HfCo8 (I4/mmm)
functional: MACE-MPA-0 (machine-learned potential)
conventional cell volume (Z = 2): 214.2 Å³

pyrochlore silver antimonate
functional: BEEF-vdW
conventional cell volume (80 atoms): 1153 Å³
volume per atom: 14.41 Å³